Computed values

triclinic MoTmO4 [P-1]; r²SCAN; bulk elastic modulus 117 GPa
trigonal Sn2V4Nb3 [P-3m1]; r²SCAN+SOC; magnetocrystalline anisotropy constant -0.43 MJ/m³; E_MAE -0.10 meV per magnetic atom
film of tetragonal CrO2 (110) on bcc V (100); r²SCAN+rVV10; work of separation 6.61 J/m²; shortest nearest-neighbour distance across the interface 1.97 angstrom; ΔΦ (CrO2 relative to V) 2.14 eV
orthorhombic AlFe9La2 [Cmmm]; r²SCAN; magnitude of the Al quadrupole coupling constant 8.88 MHz; frequency of the uppermost Al NQR line 2.45 MHz
cubic double perovskite WCaSr2O6; r²SCAN shifted to the HSE06 gap; n(0) 2.00; electronic part of the relative permittivity (ε_el) 4.02; refractive index at 589 nm 2.06; Abbe value 27; direct absorption onset at α = 1 μm⁻¹ 4.70 eV; calculated energy difference ΔE (absorption onset minus band gap) 0.42 eV
Pna21 BeSiN2(100) on Fm-3m Mg2Sn(111); r²SCAN+rVV10; work of separation 1.59 J/m²; shortest nearest-neighbour distance across the interface 2.02 angstrom; interfacial dipole 1.28 eV
monoclinic ZnAu4Ti [C2/m]; r²SCAN; bulk elastic modulus 149 GPa
(001)-oriented orthorhombic InCa3P3 surface [Pnma], Ca termination above Ca and P, from the bulk band edges; HSE06; surface ionisation energy 3.0 eV